First-principles data

As32Hg7Mg8PbSi16 (No. 82)
functional: r2SCANh
unit cell volume: 3041 Å³
number of atoms in the cell: 128
volume per atom: 23.76 Å³